r2SCAN gives orthorhombic AgGa2Y (Pnma) an energy above hull (E_hull) of 20 meV atom⁻¹, a cohesive energy (E_coh) of 3.73 eV per atom, a D(EF) of 0.09 per eV per atom, an unrenormalized Sommerfeld coefficient γ0 of 0.88 mJ/(mol K²) and a ρ_calc of 7.31 g/cc.